crystal	space group	method	result
Pt2SbS6	C2/m	r2SCAN+rVV10	energy above the hull (EAH) 50 meV/atom; cohesive energy (E_coh) 4.06 eV atom⁻¹; N(E_F) 0.29 per eV per atom; bare linear specific-heat coefficient γ_b 6.03 mJ/(mol K²); density 6.26 g/cm3; heat of formation with spin-orbit effects included -0.335 eV atom⁻¹
Ga2RhV5	No. 115	r2SCAN meta-GGA	energy above the hull (EAH) 0.0 meV/atom; cohesive energy (E_coh) 4.71 eV atom⁻¹; N(E_F) 0.39 per eV per atom; bare linear specific-heat coefficient γ_b 7.36 mJ/(mol K²); density 7.74 g/cm3
Nb5PtTi6	No. 71	r2SCAN meta-GGA	energy above the hull (EAH) 90 meV/atom; cohesive energy (E_coh) 5.64 eV atom⁻¹; N(E_F) 1.45 per eV per atom; bare linear specific-heat coefficient γ_b 41.2 mJ/(mol K²); density 7.74 g/cm3; heat of formation with spin-orbit effects included -0.143 eV atom⁻¹
Bi2PSeY4	No. 10	r2SCAN+rVV10	energy above the hull (EAH) 67 meV/atom; cohesive energy (E_coh) 5.13 eV atom⁻¹; N(E_F) 0.27 per eV per atom; bare linear specific-heat coefficient γ_b 5.12 mJ/(mol K²); density 6.81 g/cm3; heat of formation with spin-orbit effects included -1.530 eV atom⁻¹
PtSiY2	No. 38	r2SCAN meta-GGA	energy above the hull (EAH) 5 meV/atom; cohesive energy (E_coh) 5.77 eV atom⁻¹; N(E_F) 0.54 per eV per atom; bare linear specific-heat coefficient γ_b 5.12 mJ/(mol K²); density 7.46 g/cm3; heat of formation with spin-orbit effects included -1.113 eV atom⁻¹
SrRuAl11	C2/m	r2SCAN meta-GGA	energy above the hull (EAH) 44 meV/atom; cohesive energy (E_coh) 3.90 eV atom⁻¹; N(E_F) 0.38 per eV per atom; bare linear specific-heat coefficient γ_b 11.7 mJ/(mol K²); density 3.60 g/cm3
Au2Ca3Sr	No. 12	r2SCAN meta-GGA	energy above the hull (EAH) 57 meV/atom; cohesive energy (E_coh) 3.06 eV atom⁻¹; N(E_F) 0.67 per eV per atom; bare linear specific-heat coefficient γ_b 9.42 mJ/(mol K²); density 5.21 g/cm3; heat of formation with spin-orbit effects included -0.585 eV atom⁻¹
Hf2TiZn3	No. 123	r2SCAN meta-GGA	energy above the hull (EAH) 21 meV/atom; cohesive energy (E_coh) 3.87 eV atom⁻¹; N(E_F) 0.25 per eV per atom; bare linear specific-heat coefficient γ_b 3.48 mJ/(mol K²); density 9.89 g/cm3; heat of formation with spin-orbit effects included -0.231 eV atom⁻¹
CaMn4Sb12	No. 204	r2SCAN meta-GGA	energy above the hull (EAH) 78 meV/atom; cohesive energy (E_coh) 2.85 eV atom⁻¹; N(E_F) 0.42 per eV per atom; bare linear specific-heat coefficient γ_b 16.7 mJ/(mol K²); density 6.47 g/cm3; heat of formation with spin-orbit effects included -0.168 eV atom⁻¹
Se6Tl2UZr2	No. 12	r2SCAN+rVV10	energy above the hull (EAH) 39 meV/atom; cohesive energy (E_coh) 4.81 eV atom⁻¹; N(E_F) 0.37 per eV per atom; bare linear specific-heat coefficient γ_b 9.7 mJ/(mol K²); density 6.90 g/cm3; heat of formation with spin-orbit effects included -1.247 eV atom⁻¹
MgNb4Ru5	No. 123	r2SCAN meta-GGA	energy above the hull (EAH) 52 meV/atom; cohesive energy (E_coh) 6.19 eV atom⁻¹; N(E_F) 0.76 per eV per atom; bare linear specific-heat coefficient γ_b 17.9 mJ/(mol K²); density 9.53 g/cm3
Rh2MoO6	P-31m	r2SCAN meta-GGA	energy above the hull (EAH) 46 meV/atom; cohesive energy (E_coh) 5.11 eV atom⁻¹; N(E_F) 0.06 per eV per atom; bare linear specific-heat coefficient γ_b 1.26 mJ/(mol K²); density 7.08 g/cm3
Ta2Mo	I4/mmm	r2SCAN meta-GGA	energy above the hull (EAH) 0.0 meV/atom; cohesive energy (E_coh) 7.34 eV atom⁻¹; N(E_F) 0.92 per eV per atom; bare linear specific-heat coefficient γ_b 6.48 mJ/(mol K²); density 14.81 g/cm3; heat of formation with spin-orbit effects included -0.165 eV atom⁻¹
CrMo8	No. 139	r2SCAN meta-GGA	energy above the hull (EAH) 63 meV/atom; cohesive energy (E_coh) 5.33 eV atom⁻¹; N(E_F) 0.45 per eV per atom; bare linear specific-heat coefficient γ_b 9.63 mJ/(mol K²); density 9.90 g/cm3
Ga6InZn2	No. 123	r2SCAN meta-GGA	energy above the hull (EAH) 117 meV/atom; cohesive energy (E_coh) 2.37 eV atom⁻¹; N(E_F) 0.37 per eV per atom; bare linear specific-heat coefficient γ_b 7.83 mJ/(mol K²); density 6.68 g/cm3
C2Co2La3N3	No. 139	r2SCAN meta-GGA	energy above the hull (EAH) 135 meV/atom; cohesive energy (E_coh) 5.87 eV atom⁻¹; N(E_F) 0.27 per eV per atom; bare linear specific-heat coefficient γ_b 6.4 mJ/(mol K²); density 7.42 g/cm3
FeNNi2Pd	No. 123	r2SCAN meta-GGA	energy above the hull (EAH) 0.0 meV/atom; cohesive energy (E_coh) 4.70 eV atom⁻¹; N(E_F) 0.60 per eV per atom; bare linear specific-heat coefficient γ_b 7.05 mJ/(mol K²); density 8.89 g/cm3
SeTe2	No. 63	r2SCAN+rVV10	energy above the hull (EAH) 89 meV/atom; cohesive energy (E_coh) 2.50 eV atom⁻¹; N(E_F) 0.60 per eV per atom; bare linear specific-heat coefficient γ_b 4.20 mJ/(mol K²); density 5.61 g/cm3; heat of formation with spin-orbit effects included 0.068 eV atom⁻¹
Sc6CoIn2	P-62m	r2SCAN meta-GGA	energy above the hull (EAH) 32 meV/atom; cohesive energy (E_coh) 4.11 eV atom⁻¹; N(E_F) 0.55 per eV per atom; bare linear specific-heat coefficient γ_b 11.61 mJ/(mol K²); density 4.65 g/cm3
Al8ErFe4	No. 139	r2SCAN meta-GGA	energy above the hull (EAH) 0.0 meV/atom; N(E_F) 0.46 per eV per atom; bare linear specific-heat coefficient γ_b 14.2 mJ/(mol K²); density 5.35 g/cm3; non-4f contribution to the total magnetic moment 6.97 μB per formula unit
SrLaMg2	P4/mmm	r2SCAN meta-GGA	energy above the hull (EAH) 35 meV/atom; cohesive energy (E_coh) 2.36 eV atom⁻¹; N(E_F) 0.79 per eV per atom; bare linear specific-heat coefficient γ_b 7.44 mJ/(mol K²); density 3.33 g/cm3
Hf3Ni2RhGa3	P-62m	r2SCAN meta-GGA	energy above the hull (EAH) 22 meV/atom; cohesive energy (E_coh) 5.43 eV atom⁻¹; N(E_F) 0.38 per eV per atom; bare linear specific-heat coefficient γ_b 8.10 mJ/(mol K²); density 11.36 g/cm3; heat of formation with spin-orbit effects included -0.721 eV atom⁻¹
Rh2SY6	No. 14	r2SCAN meta-GGA	energy above the hull (EAH) 60 meV/atom; cohesive energy (E_coh) 5.19 eV atom⁻¹; N(E_F) 0.91 per eV per atom; bare linear specific-heat coefficient γ_b 19.35 mJ/(mol K²); density 5.48 g/cm3
Ir2RhSc3Sn3	No. 189	r2SCAN meta-GGA	energy above the hull (EAH) 0.0 meV/atom; cohesive energy (E_coh) 5.52 eV atom⁻¹; N(E_F) 0.44 per eV per atom; bare linear specific-heat coefficient γ_b 9.27 mJ/(mol K²); density 9.68 g/cm3; heat of formation with spin-orbit effects included -0.891 eV atom⁻¹